DFT results

formula	space group	theory	conventional cell volume (10 atoms) [Å³]
RbLiMgSe2	I-4m2, No. 119	DFT (LDA)	242.4